Calculated properties

C13H19N3O5 [P2_1, No. 4] was studied in r2SCAN+rVV10 shifted to the HSE06 gap, where its refractive index n along [010] at λ = 589 nm equals 1.65, its refractive index for 589 nm light polarised at an angle of 34° to the a-axis equals 1.76 and its refractive index at 29° from [001] at a wavelength of 589 nm equals 1.90.
Within r2SCAN shifted to the HSE06 gap, InZrTaO6 [P-31c, No. 163] is found to have an index of refraction at 589 nm for light polarized perpendicular to the c-axis of 2.18 and an index of refraction along c at a wavelength of 589 nm of 2.03.
Within r2SCAN+rVV10 shifted to the HSE06 gap, Sr2PrPaBi4 [P2/m, No. 10] is found to have a refractive index along a* (λ = 589 nm) of 3.06, a refractive index n along [010] at λ = 589 nm of 3.40 and an index of refraction along c at a wavelength of 589 nm of 3.34.
Within r2SCAN+rVV10 shifted to the HSE06 gap, C12H18Cu4I4N4 [P-1, No. 2] is found to have a refractive index at 38° from [001] at a wavelength of 589 nm of 1.92, a refractive index for 589 nm light polarised at an angle of 39° to the a-axis of 2.03 and a refractive index at 54° from [001] at a wavelength of 589 nm of 2.08.
Within r2SCAN+rVV10 shifted to the HSE06 gap, KTl3Br4 [Cmmm] is found to have a refractive index along the a axis at 589 nm of 2.16, a refractive index n along [010] at λ = 589 nm of 2.16 and an index of refraction along c at a wavelength of 589 nm of 2.15.
Within r2SCAN+rVV10 shifted to the HSE06 gap, RbIn4Br5 [I4/m, No. 87] is found to have an index of refraction at 589 nm for light polarized perpendicular to the c-axis of 2.49 and an index of refraction along c at a wavelength of 589 nm of 2.61.
K4PtO4 [C2/m, No. 12] was studied in r2SCAN shifted to the HSE06 gap, where its refractive index for 589 nm light polarised at an angle of 35° to the a-axis equals 1.49, its refractive index at 51° from [001] at a wavelength of 589 nm equals 2.12 and its refractive index at 589 nm in a direction 12° from the b axis equals 2.32.
Within r2SCAN shifted to the HSE06 gap, KTlCr2O8 [P-3, No. 147] is found to have an index of refraction at 589 nm for light polarized perpendicular to the c-axis of 2.14 and an index of refraction along c at a wavelength of 589 nm of 2.20.